Calculations on ordered Ag₂Se₀.₅S₀.₅ (P4mm) with DFT (r2SCAN) yield a total (electronic + ionic) dielectric constant of 12.3.
With DFT (r2SCAN), we obtain for Y₂Mg₃Cu (R3̄m) a Re(ε) at 633 nm of -8.7 and an imaginary part of the relative permittivity at 633 nm of 9.4.
With r²SCAN+U, we obtain for MgMn3TiO8 (Cm) a conduction-band effective mass at 3° from the c axis of 2.2 m₀, an effective mass of conduction electrons along a direction inclined 3° to the reciprocal lattice vector a* of 4.2 m₀ and an effective electron mass in the b direction of 6.6 m₀.
Calculations on KY(TeO₃)₂ (Pnma) with DFT (r2SCAN) yield a number of electrons in occupied 3p states per K atom of 6.0, a DOS-weighted average of E − E_VBM over occupied K 3p states of -11.73 eV, a number of electrons in occupied 4d states per Y atom of 1.2, a DOS-weighted average of E − E_VBM over occupied Y 4d states of -3.03 eV, a number of electrons in occupied 5s states per Te atom of 1.3 and a DOS-weighted average of E − E_VBM over occupied Te 5s states of -8.06 eV.
Experiment gives MgGa2 (phase not stated) a formation enthalpy of -27.72 kJ/mol (derived from measured fusion and liquid mixing enthalpies, fusion and mixing calorimetry). Calculations on MgGa₂ (I4/mmm) with hybrid DFT (HSE06) (remark: doubtful: it includes the strain energy of another functional's geometry) yield a formation enthalpy of -0.05 eV/atom.
Calculations on PbCdS₂ (R3̄m) with DFT (r2SCAN) yield a DOS-weighted average of E − E_VBM over occupied S 3p states of -2.69 eV.
With DFT (r2SCAN), we obtain for Tm₂Ni₂In (P4/mbm) a r2SCAN-calculated λ × mean-squared phonon energy of 67 meV² and a logarithmic average phonon frequency ω_log in r2SCAN of 12.3 meV.
With r²SCAN+rVV10, we obtain for C₁₅H₁₅IN₂O₄ (Cc) a density-of-states mass of conduction electrons of 13 m₀, a NC (300 K) of 1.2e+21 cm⁻³, an energy separation between the two lowest conduction bands of 0.00 eV, a valence-band hole effective mass of 11 m₀, a valence-band density-of-states effective mass of 11 m₀ and a 300 K effective density of valence-band states NV of 9.5e+20 cm⁻³.
When Sb2Se3 (Pnma) is measured, the static permittivity is 110 (at 10 GHz, approximate). Calculations on orthorhombic Sb2Se3 (Pnma) with DFT (r2SCAN) yield a total (electronic + ionic) dielectric constant of 60.8.
With DFT (r2SCAN), we obtain for CaMg₂N₂ (P3̄m1) a density-of-states mass of conduction electrons of 0.26 m₀, a NC (300 K) of 3.3e+18 cm⁻³, an energy separation between the two lowest conduction bands of 2.15 eV, a valence-band hole effective mass of 1.2 m₀, a valence-band density-of-states effective mass of 1.7 m₀ and a 300 K effective density of valence-band states NV of 5.6e+19 cm⁻³.
Calculations on the Mg vacancy in ordered Mg₀.₂₅Zn₀.₇₅O (Cm) with r²SCAN with HSE06 band edges (remark: further charges may be stable) yield an E_ZPL (electron capture, initial charge -1) of 1.28 eV, a Franck-Condon shift dFC for capture of an electron by a center of charge -1 of 0.69 eV, a mean phonon energy ħω for electron capture at q = -1 of 56 meV, a lower bound to the Huang-Rhys S factor for electron capture at a centre in charge state -1 of 12.5, a classical barrier for nonradiative electron capture in the -1 charge state of 0.12 eV and a peak photon energy emitted if electron capture by the -1 charge state is radiative of 0.58 eV.
Calculations on WPd₂Ag (P4/mmm) (+1.5% (001) biaxial strain) with LDA+SOC yield a DOS within ~0.2 eV of EF of 0.473 states/eV per atom and a mean magnitude of the group velocity on the Fermi surface of 5.300 10⁵ m/s.
With DFT (r2SCAN), we obtain for Ta₂Ru (I4/mmm) a net magnetic moment μ of 0.07 μ_B/atom.
With DFT (r2SCAN), we obtain for Mg2ScUN4 (P2/m) an energy above the convex hull of 31 meV/atom, a cohesive energy per atom of 5.52 eV/atom, a volumetric mass density of 6.68 g/cm^3 and a formation energy with SOC of -1.536 eV/atom.
Calculations on BiGaTe₂ (R3̄m) with r²SCAN+rVV10 yield an elastic constant C11 of 80.0 GPa, an elastic constant C12 of 12.1 GPa, an elastic constant C13 of 25.8 GPa, an elastic constant C33 of 62.8 GPa, an elastic constant C44 of 48.2 GPa and an elastic constant C14 of 20.3 GPa.
Calculations on K₅AtCl₄ (R3̄m) with r²SCAN+rVV10 yield a principal EFG component Vzz at the At site of 24.4 ×10²¹ V/m² and a ηQ(At) of 0.00.
With DFT (r2SCAN), we obtain for Hf₂ZrNi₄As₄ (Pm) a bulk modulus of 148 GPa.
With hybrid DFT (HSE06), we obtain for the (1 1 0) surface of Mn₂CoZn (F4̄3m) (film 8.0 angstroms in thickness) (remark: doubtful) a workfunction of 4.07 eV.
With rev-vdW-DF2, we obtain for Al₄S₄TeSe (Cm) a calculated bandgap energy of 0.82 eV.
Calculations on GdCuGe (P6₃/mmc) with DFT (r2SCAN) yield a largest on-site spin moment (sphere-integrated) of 7.09 μB and a relative energy of the lowest-lying non-altermagnetic spin structure (lowest altermagnet taken as zero) of -4.8 meV per magnetic atom.
With DFT-PBEsol, we obtain for Fe6Pt5Ni (Immm) a bulk modulus of 230 GPa.
Calculations on FeNiPt4 (Cmmm) with DFT-PBEsol yield an EPC constant λ for minority-spin electrons of 0.33 and a transport e-ph coupling strength of minority-spin electrons of 0.36.
With DFT-PBEsol, we obtain for SnSiC (P3̄m1) (using the GeSiC cell parameters) (remark: without LO-TO splitting) a highest Γ-point phonon frequency of 1012 cm^-1.
Calculations on Pd₅Se₈ (F4̄3m) with DFT (r2SCAN) yield a second-highest principal plasma energy divided by the highest of 1, a solar absorptance of a flat surface of 46 %, a visible light transmission (VLT) at 10 nm film thickness of 26 %, a plasmonic figure of merit −ε′/ε″ at 633 nm of 0.03, an optical reflectance for 633 nm light of 57 % and a polarization-dependent reflectance difference (633 nm) of 0 points.